Computed values

PBEsol+DMFT at 600 K, paramagnetic gives VO (space group Amm2) (double counting: following, kelvin: 600) a paramagnet's gap by DMFT of 1.8 eV, a paramagnet's largest lasting local moment along one axis by DMFT of 2.8 μB and a largest instantaneous local moment along one axis by DMFT of 2.92 μB.

r²SCAN+rVV10 predicts that BaSc2ZrTe6 (space group P312) has a volume of 36.8 Å³ per atom.